DFT results

RS-DDH run on 2H-SnS2 (P-3m1), +2.25% shear strain between [1-100] and [0001] finished: theoretical electronic band gap = 2.30 eV [observed: unstrained SnS2 (CdI2 type, P-3m1): band gap = 2.22 eV (single crystal, 300 K, indirect, allowed transitions, optical absorption)]